Calculations on beta-PtI2 [P21/c] with r2SCAN+rVV10 yield a mh at 15° to [001] of 1.4 m_0, a mh at 15° to the (100) plane normal of 2.0 m_0 and a b-axis hole effective mass of 4.8 m_0.

With r2SCAN+D3(BJ), we obtain for a neutral vacancy on the O sublattice in LiO (lithium peroxide) [P-6m2, no. 187] (O-rich limit, 48-atom supercell) (remark: doubtful: the cell, or its vacuum, may be too small for this result) a ΔEf of 0.25 eV.